Calculated properties

formula	symmetry	functional	result
ScSiO₂N	Pna2₁	r²SCAN	total magnetic moment 0.00 μB per formula unit
NaFe₃Cl₁₂	R3c	r2SCAN+U+rVV10	net moment 13.00 μB per formula unit
NASICON-type KZr₂(AsO₄)₃	-	r²SCAN	net moment per formula unit 0.00 μB
C15 ZrFe₂	-	RPBE	total magnetic moment 2.99 μB/formula unit
LiCu6In3Hf2O12	P-31m	r²SCAN	net moment per formula unit 0.00 μB
BiOSe	I4/mmm	r²SCAN	total spin moment per formula unit 0.00 μB
GdInOSe₂	P4/nmm	PBE+U	magnetic moment per formula unit 0.00 μB
MnTiO4	P4/m	r2SCAN+U	net magnetic moment 0.00 μB/formula unit
Mg₅Ga₆SnSe₉S₆	P31m	HSE06+D3	total spin moment per formula unit 0.00 μB
BaPbBr₂Cl₂	Pc	r²SCAN	magnetic moment 0.00 μB/formula unit
SrZn₂O₃	Immm	r²SCAN	net moment 0.00 μB per formula unit
modderite (cobalt arsenide)	-	r²SCAN	magnetic moment per formula unit 0.3 μB